r2SCAN predicts that zinc tetrafluoroberyllate (ZnBeF4) [I41/a] has a ρ of 4.41 g/cm3 and an energy of cohesion of 4.44 eV atom⁻¹. r2SCAN gives Lu2Au [P-62m] (no spin) a ρ of 12.40 g/cm3, an energy of cohesion of 4.67 eV atom⁻¹ and a N(EF) of 0.55 per eV per atom. r2SCAN gives Cs2FeAuF6 [Fm-3m] a ρ of 5.97 g/cm3, an energy above the lowest-energy combination of other phases of 125 meV/atom and an energy of cohesion of 3.86 eV atom⁻¹. r2SCAN+U predicts that TiOCl [Pmmn] has a ρ of 3.07 g/cm3 and an energy above the lowest-energy combination of other phases of -63 meV/atom. As measured, TiOCl (Pmmn) has a density of 3.14 g/cm³ (298 K). PBEsol gives BaIn2Cl6 [R-3] a ρ of 2.84 g/cm3. r2SCAN gives BaSb2Te2S2 [P-1] a ρ of 4.78 g/cm3 and an energy of cohesion of 3.36 eV atom⁻¹. r2SCAN+U predicts that CaMn3GeO8 [Cm] has a ρ of 4.67 g/cm3 and an energy above the lowest-energy combination of other phases of 22 meV/atom. r2SCAN gives LuPdB [P63/mmc] a ρ of 10.22 g/cm3, an energy above the lowest-energy combination of other phases of 392 meV/atom, an energy of cohesion of 5.34 eV atom⁻¹ and a N(EF) of 0.73 per eV per atom.